PBEsol+DMFT predicts that marcasite-type RhN2 has an electronic specific-heat coefficient γ of 5.388 mJ/(mol K²).